Ni5Pt3 (Cmmm) by HSE06 -> calculated energy band gap 0.00 eV
tetragonal Ca₃ScPt₄ (P4/mmm) by HSE03 -> calculated energy band gap 0.00 eV